First-principles data

CaY₂SnO₆ (R-3, #148)
functional: HSE06 hybrid DFT
calculated band gap: 5.69 eV

CaAg₂La (Fm-3m, #225), on the lattice of CaMg2La
functional: HISS
calculated band gap: 0.00 eV

TiIrCuIn (F-43m, #216), +0.8% biaxial strain in the (111) plane
functional: PBEsol+DMFT
calculated band gap: 0.00 eV

PdN₂F₁₄ (I4/m, #87), +4.5% biaxial strain in the (001) plane, other dimensions held
functional: DD-RSH-CAM
calculated band gap: 9.82 eV

TiSi3O8 (P2/m)
functional: PBE0
calculated band gap: 3.57 eV

K2NiF4-type barium orthostannate, -1% uniaxial strain along [001]
functional: DD-RSH-CAM
calculated band gap: 5.64 eV

Pu₂H₂Br₃Cl (P3m1, #156)
functional: HSE06 hybrid DFT
calculated band gap: 3.01 eV

RbYSi2O6 (C2/c)
functional: r2SCAN meta-GGA
calculated band gap: 5.75 eV

Fr₂PtP₂ (Cmcm, #63)
functional: r2SCAN+rVV10
calculated band gap: 0.94 eV

Mo₆SnGe (P4/mmm, #123)
functional: DFT (PBEsol)
calculated band gap: 0.00 eV

Zn4SSe3 (Pmm2)
functional: DFT-LDA
calculated band gap: 1.17 eV

La₃Te₂S (C2/m, #12)
functional: HSE06 hybrid DFT
calculated band gap: 0.00 eV

GeSbS (Pnna, #52)
functional: HSE06+D3
calculated band gap: 2.19 eV

In2SSe2 (R-3m)
functional: HSE06+D3
calculated band gap: 1.04 eV

Hf4Zn2Sn5 (P2/m)
functional: HISS
calculated band gap: 0.00 eV

LiZn₂GaS₄ (I-42m, #121)
functional: HSE06 hybrid DFT
calculated band gap: 3.80 eV

BiTeO₄ (C2/c, #15)
functional: HSE06 hybrid DFT
calculated band gap: 0.00 eV

Li₂V₇Si₄S₁₆ (Pm, #6)
functional: r2SCAN+rVV10
calculated band gap: 1.39 eV

MgBeZn₂S₄ (R3m, #160)
functional: HSE12
calculated band gap: 4.32 eV

MgRh₂Pt₈ (C2/m, #12)
functional: r2SCAN meta-GGA
calculated band gap: 0.00 eV

MgAu₄Zn₂ (I4/mmm, #139)
functional: r2SCAN meta-GGA
calculated band gap: 0.00 eV

AlHSe (Pnnm)
functional: HSE06 hybrid DFT
calculated band gap: 4.06 eV

MoPd₂ (R-3m, #166)
functional: HSE06 hybrid DFT
calculated band gap: 0.00 eV

BaTeSe₂ (P4mm, #99)
functional: HSE03
calculated band gap: 0.00 eV

SbTeI (C2/m)
functional: G0W0 with spin-orbit coupling
calculated band gap: 1.29 eV
lab value: SbTeI (phase not stated): optical gap 1.25 eV (along c, light polarised E parallel to c)

Tl₂HgSiSe₄ (I-42m, #121), +3.6% shear strain between [110] and [001]
functional: WC
calculated band gap: 0.82 eV

AgAl (P2/m, #10)
functional: HSE06 hybrid DFT
calculated band gap: 0.00 eV

C₃₀H₂₆F₈S₂ (P-1, #2)
functional: HSE06 hybrid DFT
calculated band gap: 2.81 eV

LaWB₄ (Pbam, #55)
functional: HSE06 hybrid DFT
calculated band gap: 0.14 eV

La₆NO₅(010) surface (C2/m, #12), 5.4 Å film
functional: HSEsol
calculated band gap: 0.00 eV

TlInSeCl₆ (I-4, #82)
functional: GW (G₀W₀@r2SCAN)
calculated band gap: 3.76 eV

NaMgSnCl₆ (P-31c, #163)
functional: HSE06 hybrid DFT
calculated band gap: 0.83 eV